Simulation summary

Q: What does DFT (PBEsol) give for Cu<sub>4</sub>InSn<sub>2</sub>Sb [Pmm2]?
A: The volume of the unit cell (Z = 1) is 142.2 Å³ and the volume per atom is 17.77 Å³.

Q: What does DFT (PBE) give for Mo<sub>5</sub>Ge<sub>3</sub> [I4/mcm]?
A: The volume of the unit cell (Z = 4) is 487.9 Å³.

Q: What does PBE+D3(BJ) give for nickel hexathiohypodiphosphate [C2/m] (remark: not the ground state)?
A: The volume of the unit cell is 355.1 Å³ and the number of atoms in the cell is 20.

Task: estimate the DFT (r2SCAN) result for BaRh<sub>2</sub>Al<sub>5</sub> [Immm].
Answer: volume of the unit cell 318.4 Å³ and number of atoms in the cell 16

Q: What does GFN1-xTB (tight binding) give for ordered CGe<sub>1.5</sub>Si<sub>3.5</sub> [Cm]?
A: The volume of the unit cell is 457.7 Å³ and the number of atoms in the cell is 24.

Q: What does hybrid DFT (HSE06) give for Hf2NbAu [P4/mmm]?
A: The volume of the unit cell (Z = 1) is 78.69 Å³.

Task: estimate the DFT (r2SCAN) result for Zn<sub>5</sub>SSe<sub>4</sub> [R3m].
Answer: volume of the unit cell (hexagonal axes) 662.5 Å³, number of formula units Z 3 and volume per atom 22.08 Å³

Task: estimate the DFT (r2SCAN) result for SrRuSn3 [I4mm].
Answer: volume of the unit cell 259.5 Å³ and number of atoms in the cell 10

Q: What does r²SCAN+D4 give for C10H10Cl6IN2P [C2/m]?
A: The volume of the unit cell is 886.7 Å³, the number of formula units Z is 2 and the volume per atom is 14.78 Å³.

Q: What does HISS give for CoPtNi<sub>2</sub>Ag<sub>4</sub> [I4mm] (remark: doubtful)?
A: The volume of the unit cell is 248.2 Å³ and the number of formula units Z is 2.

Q: What does DFT (r2SCAN) give for VCo<sub>6</sub>Al<sub>5</sub> [Cmmm]?
A: The volume of the unit cell is 276.5 Å³ and the number of formula units Z is 2.

Task: estimate the DFT (r2SCAN) result for AlSc<sub>2</sub>In<sub>3</sub>N<sub>6</sub> [P3m1].
Answer: volume of the unit cell (12 atoms) 137.8 Å³ and volume per atom 11.49 Å³

Q: What does DFT (PBE) give for L12 Mg<sub>3</sub>Sn?
A: The volume of the unit cell (Z = 1) is 90.40 Å³.

Task: estimate the DFT (r2SCAN) result for Cu<sub>2</sub>Be<sub>2</sub>GeO<sub>5</sub> [P1].
Answer: volume of the unit cell (80 atoms) 748.8 Å³ and volume per atom 9.360 Å³

Q: What does r²SCAN+rVV10 give for CmOAt [P4/nmm]?
A: The volume of the unit cell is 155.5 Å³ and the number of atoms in the cell is 6.

Task: estimate the DFT (r2SCAN) result for PtAuO<sub>4</sub> [Cmmm].
Answer: volume of the unit cell (12 atoms) 136.4 Å³